Calculated properties

[PBEsol, harmonic, at constant volume] Y5Ge3 in P6_3/mcm: PBEsol harmonic phonon heat capacity CV at 298 K = 192.0 J/(mol K)
[PBEsol, harmonic, at constant volume] ScAuGe in F-43m, element: Au: PBEsol harmonic phonon heat capacity CV at 298 K = 70.5 J/(mol K)
[PBEsol, harmonic, at constant volume] HfAuAl in P-62m, element: Au: PBEsol harmonic phonon heat capacity CV at 298 K = 70.5 J/(mol K)
[PBEsol, harmonic, at constant volume] fergusonite yttrium niobate (YNbO4) in C2/c: PBEsol harmonic phonon heat capacity CV at 298 K = 114.0 J/(mol K)
[PBEsol, harmonic, at constant volume] ScIr3B in Pm-3m, element: Ir: PBEsol harmonic phonon heat capacity CV at 298 K = 105.5 J/(mol K)
[PBEsol, harmonic, at constant volume] Mg2CdZn3 in P63/mmc: PBEsol harmonic phonon heat capacity CV at 298 K = 143.4 J/(mol K)
[PBEsol, harmonic, at constant volume] CsErZnTe3 in Cmcm: PBEsol harmonic phonon heat capacity CV at 298 K = 146.4 J/(mol K)
[PBEsol, harmonic, at constant volume] YAuSiH in P-3m1: PBEsol harmonic phonon heat capacity CV at 298 K = 76.4 J/(mol K)